First-principles data

ReTlLi2Br8 in #2 was studied in r²SCAN+rVV10, where its unit-cell volume (12 atoms) equals 336.0 Å³. Within r²SCANh, Ba2YInTe5 in Cmc21 is found to have a cell volume V of 1337 Å³ and a number of atoms in the cell of 36. Within HSE06, Cd3Ag2Y2 in #12 is found to have a unit cell volume of 322.3 Å³ and a number of atoms in the cell of 14. SrBaSi in #62 was studied in r2SCAN, where its cell volume (Z = 4) equals 433.9 Å³. Within PBEsol, V2NdSrO5 in #123 is found to have a unit-cell volume (9 atoms) of 106.0 Å³ and a volume per atom of 11.78 Å³. Within r²SCAN+rVV10, Zr2MgBr6 in #164 is found to have a conventional cell volume (9 atoms) of 226.9 Å³. Within r2SCAN, RuWVTa in #216 is found to have a cell volume (16 atoms) of 241.4 Å³. Co2Al5 in P63/mmc was studied in MS2, where its unit cell volume (Z = 4) equals 377.7 Å³. Within r2SCAN, ReNbY2N6 in #4 is found to have a volume of the conventional unit cell (20 atoms) of 244.8 Å³. Within PET-MAD-S 1.6 (machine-learned potential), ZnCdTe2 in #156 is found to have a volume of the conventional unit cell of 127.0 Å³, a number of formula units Z of 1 and a volume per atom of 31.75 Å³. InN in F-43m was studied in GFN1-xTB (tight binding), where its unit cell volume (8 atoms) equals 139.3 Å³ and its volume per atom equals 17.41 Å³. Ga9Rb2Cs in #119 was studied in PET-OMat-S (machine-learned potential), where its unit cell volume (24 atoms) equals 633.6 Å³. ZnCd3S4 in #8 was studied in PET-OMat-S (machine-learned potential), where its volume of the unit cell equals 393.5 Å³ and its number of formula units Z equals 2. BiSi2B3O10 in #5 was studied in r2SCAN, where its unit cell volume equals 407.4 Å³, its number of formula units Z equals 2 and its volume per atom equals 12.73 Å³. TiWS4 in P2 was studied in r²SCAN+rVV10, where its cell volume V equals 1294 Å³ and its number of atoms in the cell equals 66. Within r2SCAN, K2F in #164 is found to have a cell volume of 97.65 Å³ and a number of formula units Z of 1. Within PBEsol, ZnCd4Se3S2 in #5 is found to have a unit cell volume of 510.3 Å³ and a number of formula units Z of 2. Within r2SCAN, Hf4C2Bi in #166 is found to have a cell volume V (hexagonal axes, Z = 3) of 366.9 Å³. Ti3S2Se4 in #156 was studied in rVV10, where its cell volume equals 194.0 Å³ and its number of atoms in the cell equals 9. LaSr7Si16 in #191 was studied in r²SCAN+rVV10, where its conventional cell volume (Z = 1) equals 535.2 Å³. Al4Ni2ScCa in #38 was studied in PET-OMat-S (machine-learned potential), where its volume of the conventional unit cell (Z = 2) equals 273.1 Å³. Mg3HgS3Te in #156 was studied in r2SCAN, where its unit cell volume equals 207.9 Å³, its number of formula units Z equals 1 and its volume per atom equals 25.99 Å³. AlInSc2O6 in #8 was studied in PBEsol, where its unit cell volume equals 247.0 Å³, its number of formula units Z equals 2 and its volume per atom equals 12.35 Å³. CuInSe2 in P-4m2 was studied in r2SCAN, where its volume of the conventional unit cell equals 98.28 Å³ and its number of atoms in the cell equals 4.